Q: What does r2SCAN give for tetragonal Gd1 Mn1 Si1 (#129)?
A: The mean Bader basin volume (Gd) is 20.2 Å³, the mean Bader basin volume (Mn) is 13.8 Å³ and the mean Bader basin volume (Si) is 25.2 Å³.

Q: What does r2SCAN+rVV10 give for monoclinic Cl1 In1 Pb1 S2 (#11)?
A: The mean Bader basin volume (Pb) is 27.8 Å³, the mean Bader basin volume (In) is 16.9 Å³, the mean Bader basin volume (S) is 28.0 Å³ and the mean Bader basin volume (Cl) is 33.1 Å³.

Q: What does r2SCAN+rVV10 give for monoclinic Bi2 F8 Pd1 (#12)?
A: The mean Bader basin volume (Bi) is 15.3 Å³, the mean Bader basin volume (Pd) is 15.1 Å³ and the mean Bader basin volume (F) is 12.0 Å³.

Task: estimate the r2SCAN result for hexagonal Au1 Cu1 Ir1 Mg3 Y3 (#174).
Answer: mean Bader basin volume (Y) 16.9 Å³, mean Bader basin volume (Mg) 8.2 Å³, mean Bader basin volume (Ir) 39.9 Å³, mean Bader basin volume (Cu) 39.3 Å³ and mean Bader basin volume (Au) 38.9 Å³

Q: What does r2SCAN give for Pd5AgP2 (Immm)?
A: The mean Bader basin volume (Pd) is 16.2 Å³, the mean Bader basin volume (Ag) is 18.6 Å³ and the mean Bader basin volume (P) is 12.9 Å³.

Q: What does r2SCAN give for ZnInSn2 (P4/mmm)?
A: The mean Bader basin volume (Zn) is 17.2 Å³, the mean Bader basin volume (In) is 25.8 Å³ and the mean Bader basin volume (Sn) is 26.7 Å³.

Q: What does r2SCAN+rVV10 give for tetragonal Bi2 La1 Rh1 (#139)?
A: The mean Bader basin volume (La) is 22.7 Å³, the mean Bader basin volume (Rh) is 20.6 Å³ and the mean Bader basin volume (Bi) is 31.4 Å³.

Task: estimate the r2SCAN result for Ba2Sr4Ca5 (C2/m).
Answer: mean Bader basin volume (Ba) 48.1 Å³, mean Bader basin volume (Sr) 44.0 Å³ and mean Bader basin volume (Ca) 61.6 Å³